First-principles data

Within r²SCAN with HSE06 band edges, the K_Ba defect in BaGa(BO3)F2 in P63/m, #176 (remark: further charges may be stable) is found to have a zero phonon line (electron capture at charge 0) of 5.67 eV, a relaxation energy (electron capture at charge 0) of 1.51 eV, a mean phonon energy (electron capture at charge 0) of 80 meV, a lower bound on the Huang Rhys factor (electron capture at charge 0) of 18.9, a classical barrier to nonradiative capture (electron capture at charge 0) of 2.86 eV and an emission peak if radiative (electron capture at charge 0) of 4.16 eV. The S_In defect in roquesite (CuInS2) was studied in r²SCAN with HSE06 band edges, where its zero phonon line (electron capture at charge +1) equals 0.76 eV, its relaxation energy (electron capture at charge +1) equals 0.17 eV, its mean phonon energy (electron capture at charge +1) equals 19 meV, its lower bound on the Huang Rhys factor (electron capture at charge +1) equals 9.2, its classical barrier to nonradiative capture (electron capture at charge +1) equals 0.51 eV and its emission peak if radiative (electron capture at charge +1) equals 0.59 eV. Within DD-RSH-CAM, the Ti_Ga defect in GaN (remark: further charges may be stable) is found to have a zero phonon line (hole capture at charge 0) of 3.09 eV, a relaxation energy (hole capture at charge 0) of 0.75 eV, a mean phonon energy (hole capture at charge 0) of 83 meV, a lower bound on the Huang Rhys factor (hole capture at charge 0) of 9.1 and an emission peak if radiative (hole capture at charge 0) of 2.34 eV. The V_Tb defect in Rb2TbScTe4 in P2/m, #10 was studied in r²SCAN+rVV10 with HSE06 band edges (remark: further charges may be stable), where its zero phonon line (electron capture at charge -2) equals 0.72 eV, its relaxation energy (electron capture at charge -2) equals 0.31 eV, its mean phonon energy (electron capture at charge -2) equals 16 meV, its lower bound on the Huang Rhys factor (electron capture at charge -2) equals 18.8, its classical barrier to nonradiative capture (electron capture at charge -2) equals 0.14 eV and its emission peak if radiative (electron capture at charge -2) equals 0.42 eV. Within r²SCAN with HSE06 band edges, the Si_V defect in AgZnVO4 in I-4, #82 (remark: further charges may be stable) is found to have a zero phonon line (electron capture at charge 0) of 2.35 eV, a relaxation energy (electron capture at charge 0) of 0.80 eV, a mean phonon energy (electron capture at charge 0) of 47 meV, a classical barrier to nonradiative capture (electron capture at charge 0) of 0.76 eV, an emission peak if radiative (electron capture at charge 0) of 1.56 eV and an emission width at 300 K (electron capture at charge 0) of 0.54 eV. Within r²SCAN with HSE06 band edges, the Sc_Hf defect in monoclinic HfO2 in P21/c, #14 is found to have a zero phonon line (electron capture at charge 0) of 4.88 eV, a mean phonon energy (electron capture at charge 0) of 51 meV, a lower bound on the Huang Rhys factor (electron capture at charge 0) of 21.3, a classical barrier to nonradiative capture (electron capture at charge 0) of 3.37 eV and an emission peak if radiative (electron capture at charge 0) of 3.80 eV. Within r²SCAN with HSE06 band edges, the O_i defect in zircon-type ScVO4 is found to have a zero phonon line (hole capture at charge -2) of 2.54 eV, a relaxation energy (hole capture at charge -2) of 1.24 eV, a mean phonon energy (hole capture at charge -2) of 46 meV, a lower bound on the Huang Rhys factor (hole capture at charge -2) of 27.2, a classical barrier to nonradiative capture (hole capture at charge -2) of 0.34 eV and an emission peak if radiative (hole capture at charge -2) of 1.30 eV. The Fe_Y defect in YAgTe2 in P-421m, #113 was studied in r²SCAN+rVV10 with HSE06 band edges (remark: further charges may be stable), where its zero phonon line (electron capture at charge 0) equals 1.19 eV, its relaxation energy (electron capture at charge 0) equals 0.15 eV, its mean phonon energy (electron capture at charge 0) equals 16 meV, its lower bound on the Huang Rhys factor (electron capture at charge 0) equals 9.6, its classical barrier to nonradiative capture (electron capture at charge 0) equals 1.79 eV and its emission peak if radiative (electron capture at charge 0) equals 1.04 eV. The V_N defect in Mg2SnGeN4 in Pmn21, #31 (site 2a at 0 0.36 0.11) was studied in r²SCAN with HSE06 band edges, where its zero phonon line (hole capture at charge 0) equals 2.36 eV, its relaxation energy (hole capture at charge 0) equals 0.51 eV, its mean phonon energy (hole capture at charge 0) equals 55 meV, its lower bound on the Huang Rhys factor (hole capture at charge 0) equals 9.4, its classical barrier to nonradiative capture (hole capture at charge 0) equals 1.66 eV and its emission peak if radiative (hole capture at charge 0) equals 1.85 eV. Within r²SCAN+rVV10 with HSE06 band edges, the V_Ba defect in ordered BaSe0.25S0.75 in Cmmm, #65 (site 4j at 0 0.25 0.5) (remark: further charges may be stable) is found to have a zero phonon line (electron capture at charge -1) of 1.93 eV, a relaxation energy (electron capture at charge -1) of 0.43 eV, a mean phonon energy (electron capture at charge -1) of 19 meV, a lower bound on the Huang Rhys factor (electron capture at charge -1) of 22.7, a classical barrier to nonradiative capture (electron capture at charge -1) of 1.30 eV and an emission peak if radiative (electron capture at charge -1) of 1.50 eV. The Nb_Cu defect in CuNbO3 in C2/m, #12 (site 4g at 0 0.15 0) was studied in r²SCAN with HSE06 band edges (remark: further charges may be stable), where its zero phonon line (hole capture at charge +2) equals 1.48 eV, its relaxation energy (hole capture at charge +2) equals 0.42 eV, its mean phonon energy (hole capture at charge +2) equals 48 meV, its lower bound on the Huang Rhys factor (hole capture at charge +2) equals 8.9, its classical barrier to nonradiative capture (hole capture at charge +2) equals 0.66 eV and its emission peak if radiative (hole capture at charge +2) equals 1.06 eV. The V_Ba defect in BaZn2(PO4)2 in P21/c, #14 was studied in r²SCAN with HSE06 band edges (remark: further charges may be stable), where its zero phonon line (electron capture at charge -1) equals 3.83 eV, its relaxation energy (electron capture at charge -1) equals 1.29 eV, its mean phonon energy (electron capture at charge -1) equals 79 meV, its lower bound on the Huang Rhys factor (electron capture at charge -1) equals 16.3, its classical barrier to nonradiative capture (electron capture at charge -1) equals 1.25 eV and its emission peak if radiative (electron capture at charge -1) equals 2.54 eV. Sb on Ge's site in Ge3SiO8 in P3221 (site 3a at 0.27 0 2/3) was studied in HSE06, where its zero phonon line (hole capture at charge 0) equals 3.80 eV, its relaxation energy (hole capture at charge 0) equals 1.67 eV, its mean phonon energy (hole capture at charge 0) equals 70 meV, its classical barrier to nonradiative capture (hole capture at charge 0) equals 0.68 eV, its emission peak if radiative (hole capture at charge 0) equals 2.13 eV and its emission width at 300 K (hole capture at charge 0) equals 0.86 eV. Within r²SCAN+rVV10 with HSE06 band edges, the F_S defect in molybdenite (MoS2) in P63/mmc, #194 is found to have a zero phonon line (electron capture at charge +1) of 0.74 eV, a relaxation energy (electron capture at charge +1) of 0.29 eV, a mean phonon energy (electron capture at charge +1) of 28 meV, a lower bound on the Huang Rhys factor (electron capture at charge +1) of 10.5, a classical barrier to nonradiative capture (electron capture at charge +1) of 0.18 eV and an emission peak if radiative (electron capture at charge +1) of 0.45 eV. The I_Se defect in Ga2TeSe4 in I4/m, #87 was studied in r²SCAN+rVV10 with HSE06 band edges (remark: further charges may be stable), where its zero phonon line (hole capture at charge 0) equals 1.58 eV, its relaxation energy (hole capture at charge 0) equals 0.67 eV, its mean phonon energy (hole capture at charge 0) equals 16 meV, its lower bound on the Huang Rhys factor (hole capture at charge 0) equals 42.9, its classical barrier to nonradiative capture (hole capture at charge 0) equals 0.31 eV and its emission peak if radiative (hole capture at charge 0) equals 0.91 eV. The N_O defect in ordered Mg0.75Zn0.25O in Pm-3m, #221 (site 3d at 0.5 0 0) was studied in r²SCAN with HSE06 band edges, where its zero phonon line (electron capture at charge 0) equals 2.60 eV, its relaxation energy (electron capture at charge 0) equals 0.88 eV, its mean phonon energy (electron capture at charge 0) equals 67 meV, its lower bound on the Huang Rhys factor (electron capture at charge 0) equals 13.1, its classical barrier to nonradiative capture (electron capture at charge 0) equals 0.84 eV and its emission peak if radiative (electron capture at charge 0) equals 1.72 eV. Within r²SCAN+rVV10 with HSE06 band edges, Fe on Mg's site in Mg3ZnSe4 in P-43m is found to have a zero phonon line (electron capture at charge +1) of 2.01 eV, a relaxation energy (electron capture at charge +1) of 0.30 eV, a mean phonon energy (electron capture at charge +1) of 30 meV, a lower bound on the Huang Rhys factor (electron capture at charge +1) of 10.0, a classical barrier to nonradiative capture (electron capture at charge +1) of 2.45 eV and an emission peak if radiative (electron capture at charge +1) of 1.71 eV. Within r²SCAN with HSE06 band edges, Sb on Ge's site in K2GeF6 in P-3m1 is found to have a zero phonon line (hole capture at charge 0) of 5.61 eV, a relaxation energy (hole capture at charge 0) of 1.98 eV, a mean phonon energy (hole capture at charge 0) of 61 meV, a lower bound on the Huang Rhys factor (hole capture at charge 0) of 32.4 and an emission peak if radiative (hole capture at charge 0) of 3.63 eV. The F_S defect in CdGa4As4S in R3m, #160 was studied in r²SCAN with HSE06 band edges, where its zero phonon line (hole capture at charge -1) equals 0.81 eV, its relaxation energy (hole capture at charge -1) equals 0.29 eV, its mean phonon energy (hole capture at charge -1) equals 20 meV, its lower bound on the Huang Rhys factor (hole capture at charge -1) equals 14.7, its classical barrier to nonradiative capture (hole capture at charge -1) equals 0.23 eV and its emission peak if radiative (hole capture at charge -1) equals 0.52 eV. Within r²SCAN with HSE06 band edges, the Ni_La defect in LaSeF in P63/mmc, #194 is found to have a zero phonon line (hole capture at charge -2) of 2.02 eV and a mean phonon energy (hole capture at charge -2) of 20 meV. The V_Y defect in Y6TeO12 in R-3, #148 was studied in r²SCAN with HSE06 band edges (remark: further charges may be stable), where its zero phonon line (electron capture at charge -2) equals 2.55 eV, its relaxation energy (electron capture at charge -2) equals 1.39 eV, its mean phonon energy (electron capture at charge -2) equals 48 meV, its lower bound on the Huang Rhys factor (electron capture at charge -2) equals 28.8, its classical barrier to nonradiative capture (electron capture at charge -2) equals 0.24 eV and its emission peak if radiative (electron capture at charge -2) equals 1.16 eV. O on P's site in monoclinic GeP in C2/m (site 4i at 0.34 0 0.32) was studied in r²SCAN+rVV10 with HSE06 band edges (remark: further charges may be stable), where its zero phonon line (electron capture at charge +1) equals 0.81 eV, its relaxation energy (electron capture at charge +1) equals 0.09 eV, its emission peak if radiative (electron capture at charge +1) equals 0.72 eV and its emission width at 300 K (electron capture at charge +1) equals 0.16 eV. The Li_Ca defect in BaCaGa4O8 in Imm2, #44 was studied in r²SCAN with HSE06 band edges, where its zero phonon line (electron capture at charge 0) equals 3.58 eV, its relaxation energy (electron capture at charge 0) equals 1.80 eV, its mean phonon energy (electron capture at charge 0) equals 55 meV, its lower bound on the Huang Rhys factor (electron capture at charge 0) equals 32.7, its classical barrier to nonradiative capture (electron capture at charge 0) equals 0.44 eV and its emission peak if radiative (electron capture at charge 0) equals 1.77 eV. The Sb_Ge defect in cristobalite-like GeSe2 in I-42d, #122 was studied in r²SCAN+rVV10 with HSE06 band edges, where its zero phonon line (electron capture at charge 0) equals 1.27 eV, its relaxation energy (electron capture at charge 0) equals 0.44 eV, its mean phonon energy (electron capture at charge 0) equals 20 meV, its lower bound on the Huang Rhys factor (electron capture at charge 0) equals 21.9, its classical barrier to nonradiative capture (electron capture at charge 0) equals 0.40 eV and its emission peak if radiative (electron capture at charge 0) equals 0.83 eV. Interstitial Zn in CdZn4Se5 in I-4m2 was studied in r²SCAN with HSE06 band edges (remark: further charges may be stable), where its zero phonon line (hole capture at charge 0) equals 1.69 eV, its relaxation energy (hole capture at charge 0) equals 0.43 eV, its mean phonon energy (hole capture at charge 0) equals 20 meV, its lower bound on the Huang Rhys factor (hole capture at charge 0) equals 22.0, its classical barrier to nonradiative capture (hole capture at charge 0) equals 0.92 eV and its emission peak if radiative (hole capture at charge 0) equals 1.26 eV. Interstitial O in Y4Zr3O12 in P-1 was studied in r²SCAN with HSE06 band edges, where its zero phonon line (electron capture at charge +1) equals 4.89 eV, its relaxation energy (electron capture at charge +1) equals 1.09 eV, its mean phonon energy (electron capture at charge +1) equals 57 meV, its lower bound on the Huang Rhys factor (electron capture at charge +1) equals 19.2, its classical barrier to nonradiative capture (electron capture at charge +1) equals 3.33 eV and its emission peak if radiative (electron capture at charge +1) equals 3.80 eV. The Al_Si defect in olivine-type Ca2SiSe4 was studied in r²SCAN+rVV10 with HSE06 band edges (remark: further charges may be stable), where its zero phonon line (electron capture at charge 0) equals 2.73 eV, its relaxation energy (electron capture at charge 0) equals 0.55 eV, its mean phonon energy (electron capture at charge 0) equals 26 meV, its lower bound on the Huang Rhys factor (electron capture at charge 0) equals 21.3, its classical barrier to nonradiative capture (electron capture at charge 0) equals 2.15 eV and its emission peak if radiative (electron capture at charge 0) equals 2.18 eV. The V_S defect in La5O2NS4 in C2/m, #12 (site 4i at 0.34 0 0.76) was studied in r²SCAN with HSE06 band edges (remark: further charges may be stable), where its zero phonon line (hole capture at charge +1) equals 1.38 eV, its relaxation energy (hole capture at charge +1) equals 0.57 eV, its mean phonon energy (hole capture at charge +1) equals 34 meV, its lower bound on the Huang Rhys factor (hole capture at charge +1) equals 16.7, its classical barrier to nonradiative capture (hole capture at charge +1) equals 0.29 eV and its emission peak if radiative (hole capture at charge +1) equals 0.81 eV. The N_O defect in CdGaON in Pca21, #29 was studied in r²SCAN with HSE06 band edges, where its zero phonon line (hole capture at charge -1) equals 0.99 eV, its relaxation energy (hole capture at charge -1) equals 0.33 eV and its emission peak if radiative (hole capture at charge -1) equals 0.66 eV. The Mg_Y defect in Y4GeO8 in Pnma, #62 (site 8d at 0.1 0.01 0.53) was studied in r²SCAN with HSE06 band edges, where its zero phonon line (electron capture at charge 0) equals 3.94 eV, its relaxation energy (electron capture at charge 0) equals 1.61 eV, its mean phonon energy (electron capture at charge 0) equals 54 meV, its lower bound on the Huang Rhys factor (electron capture at charge 0) equals 29.9, its classical barrier to nonradiative capture (electron capture at charge 0) equals 0.84 eV and its emission peak if radiative (electron capture at charge 0) equals 2.33 eV. The V_Mg defect in ordered Mg0.5Zn0.5Se in Pna21, #33 was studied in r²SCAN+rVV10 with HSE06 band edges, where its zero phonon line (electron capture at charge -1) equals 1.55 eV, its relaxation energy (electron capture at charge -1) equals 0.42 eV, its mean phonon energy (electron capture at charge -1) equals 24 meV, its lower bound on the Huang Rhys factor (electron capture at charge -1) equals 17.3, its classical barrier to nonradiative capture (electron capture at charge -1) equals 0.77 eV and its emission peak if radiative (electron capture at charge -1) equals 1.13 eV. F on O's site in La2Ta3O8S2 in Pnnm (site 8h at 0.21 0.72 0.25) was studied in r²SCAN with HSE06 band edges (remark: further charges may be stable), where its zero phonon line (hole capture at charge 0) equals 1.05 eV, its relaxation energy (hole capture at charge 0) equals 0.53 eV, its mean phonon energy (hole capture at charge 0) equals 86 meV, its lower bound on the Huang Rhys factor (hole capture at charge 0) equals 6.2 and its classical barrier to nonradiative capture (hole capture at charge 0) equals 0.12 eV.